Simulation summary

When Tb4CoAg (F-43m) is calculated with DFT (PBE), the cell volume V is 2380 Å³, the number of atoms in the cell is 96 and the volume per atom is 24.79 Å³. When BaSrZn2SiGa (P3m1) is calculated with WC, the unit cell volume (6 atoms) is 150.4 Å³ and the volume per atom is 25.06 Å³. We ran PET-OMat-S (machine-learned potential) on ZrCo2Sb (P63/mmc) and found that its unit cell volume is 126.3 Å³ and its number of formula units Z is 2. When CuAlBr4 (I-4) is calculated with optB88-vdW (remark: doubtful: it relaxed to a cell whose proportions differ from the given one's by over 8%), the volume of the unit cell is 340.5 Å³ and the number of formula units Z is 2. When Er (P63/mmc) is calculated with BEEF-vdW, the unit cell volume is 72.03 Å³, the number of atoms in the cell is 2 and the volume per atom is 36.01 Å³. When zincblende MgS is calculated with r2SCAN+rVV10, the volume of the unit cell is 179.4 Å³ and the number of formula units Z is 4. We ran DFT (r2SCAN) on zincblende MgTe and found that its conventional cell volume is 270.0 Å³ and its number of atoms in the cell is 8. We ran DFT (r2SCAN) on RbLi2LaCl6 (R-3) and found that its volume of the conventional unit cell (hexagonal axes, 30 atoms) is 924.6 Å³. We ran DFT (r2SCAN) on RbTiCdAs2 (P4222) and found that its volume of the conventional unit cell is 556.6 Å³ and its number of atoms in the cell is 20. When LiBiTe2 (I41/amd) is calculated with AM05, the unit cell volume is 476.3 Å³ and the number of atoms in the cell is 16. When Sc4SiGe3 (Cm) is calculated with hybrid DFT (HSE06), the unit-cell volume is 299.9 Å³, the number of formula units Z is 2 and the volume per atom is 18.74 Å³. We ran rev-vdW-DF2 on Cd2CuInSe4 (Cm) and found that its unit-cell volume is 441.4 Å³ and its number of formula units Z is 2. We ran DFT (PBEsol) on Cu2SnTe3 (Imm2) and found that its cell volume is 335.5 Å³ and its number of atoms in the cell is 12. When WTaS2Se2 (P-6m2) is calculated with optB88-vdW, the volume of the conventional unit cell is 123.6 Å³ and the number of formula units Z is 1. We ran DFT (PBEsol) on Sb5Te4 (C2/m) and found that its unit cell volume (Z = 2) is 554.4 Å³. When Ti2CSn MAX phase (P63/mmc) is calculated with PET-OMat-S (machine-learned potential), the cell volume is 120.5 Å³, the number of formula units Z is 2 and the volume per atom is 15.07 Å³. We ran optB86b-vdW on Pb3SnS2Se2 (Pmm2) and found that its conventional cell volume (8 atoms) is 217.9 Å³. We ran DFT (r2SCAN) on Li2MgBr4 (Pc) and found that its unit cell volume (Z = 2) is 400.3 Å³. We ran PBE+D3(BJ) on HgZnBiI (P3m1) and found that its unit cell volume is 141.7 Å³ and its number of atoms in the cell is 4. When MgTiAg4 (Cmmm) is calculated with DFT (PBEsol), the conventional cell volume is 200.3 Å³ and the number of atoms in the cell is 12. We ran PET-MAD-S 1.6 (machine-learned potential) on vacancy-ordered double perovskite Rb2TiCl6 and found that its cell volume V is 1004 Å³ and its number of atoms in the cell is 36. We ran DFT (PBEsol) on CoAg7 (Fmmm) and found that its unit-cell volume (Z = 4) is 510.4 Å³. When Zr4AuAg (P4/mmm) is calculated with DFT (PBEsol), the volume of the unit cell is 123.1 Å³, the number of formula units Z is 1 and the volume per atom is 20.51 Å³. We ran DFT (PBE) on double perovskite Sr2FeMoO6 (I4/m) and found that its unit cell volume is 251.2 Å³, its number of atoms in the cell is 20 and its volume per atom is 12.56 Å³.